Calculated properties

r²SCAN predicts that Pt6Cu5LiO12 (P2/m, monoclinic) has a unit cell volume (24 atoms) of 281.5 Å³.